Calculated properties

Formula	Space group	System	Method	Result
ZrHfCN	P4/mmm	-	DFT-PBEsol	lowest optical phonon at the zone centre (negative if imaginary) 186.9 cm⁻¹; resistivity from phonons at 300 K (in the basal plane) 13.13 μΩ cm; resistivity from phonons at 300 K (along c) 11.28 μΩ cm; electron-phonon coupling constant λ 0.438; electrons' mean free path at 300 K 9.630 nm
WTaTiC3	I4mm	-	DFT-PBEsol	lowest optical phonon at the zone centre (negative if imaginary) 123.3 cm⁻¹
AlIn2N3	I-4m2	+2.4% uniaxial strain parallel to [001]	DFT-PBEsol	lowest optical phonon at the zone centre (negative if imaginary) 99.73 cm⁻¹; mean lattice thermal conductivity at 300 K 70.05 W/(m K); lattice thermal conductivity across the c axis at 300 K 81.43 W/(m K); mean lattice thermal conductivity at 300 K with a single isotope of each element 70.61 W/(m K)
NbW2C3	P-6m2	-	DFT-PBEsol	lowest optical phonon at the zone centre (negative if imaginary) 134.4 cm⁻¹; resistivity from phonons at 300 K (in the basal plane) 17.54 μΩ cm; resistivity from phonons at 300 K (along c) 59.44 μΩ cm; electron-phonon coupling constant λ 0.359; electrons' mean free path at 300 K 6.812 nm